| Formula | Symmetry | Case | Theory | Result |
|---|---|---|---|---|
| C1 Gd2 I1 N3 | No. 65 | - | r2SCAN meta-GGA | m*_DOS (electrons) 0.84 mₑ; 300 K effective density of conduction-band states NC 1.9e+19 cm^-3; energy difference from the first conduction band to the next with the same spin 0.37 eV; hole effective mass 1.5 mₑ; hole DOS mass mdh 1.9 mₑ; effective density of states in the valence band at 300 K 6.3e+19 cm^-3 |
| Ge1 N1 Rh1 Sr1 | No. 129 | (100) surface plane, top layer Ge1 N1 Rh1 Sr1, then Ge1 N1 Rh1 Sr1 | r2SCAN meta-GGA | surface relaxation Δz of the outer Sr atoms (relative to the slab center, outward positive) -0.25 Å; surface relaxation Δz of the outer Rh atoms (relative to the slab center, outward positive) 0.03 Å; surface relaxation Δz of the outer Ge atoms (relative to the slab center, outward positive) 0.14 Å; surface relaxation Δz of the outer N atoms (relative to the slab center, outward positive) -0.40 Å |